Simulation summary

PBEsol predicts that rhombohedral SrCa2Sc4O9 (#155) has an atomic volume of 13.0 Å^3/atom.
r2SCAN predicts that MgZn2Ga8 (C2/m) has a calculated bandgap energy of 0.00 eV.
r2SCAN predicts that tetragonal Cu2CdGeSe4 has a vibrational contribution to the free energy at 50 K of 25 meV atom⁻¹, a vibrational contribution to the free energy at 100 K of 20 meV atom⁻¹, a vibrational contribution to the free energy at 200 K of -4 meV atom⁻¹, a vibrational contribution to the free energy at 298 K of -39 meV atom⁻¹, a vibrational contribution to the free energy at 600 K of -189 meV atom⁻¹ and a vibrational contribution to the free energy at 1000 K of -449 meV atom⁻¹.
r2SCAN gives BIBO (BiB3O6) (remark: signs depend on the cell's orientation) a piezoelectric coefficient e34 of -0.54 C/m2 and a piezoelectric coefficient e36 of -0.33 C/m2.
r2SCAN gives Au3Ge (Pmmn) a density of states at the Fermi energy including spin-orbit interaction of 0.28 per eV per atom.
r2SCAN predicts that triclinic Ti4SnO10 (#2) has a heat of formation of -3.00 eV/atom.
r2SCAN gives monoclinic Mg7Si8O22(O2) (#12) (for T = 600 K) a median phonon group velocity (heat-carrying modes, κ_max direction) of 3.6 km/s and a κ-weighted median phonon lifetime for transport along the most conductive direction of 0.84 ps.
r2SCAN predicts that rhombohedral NaLi3FeH6 (#166) has a calculated smallest direct gap of 2.18 eV.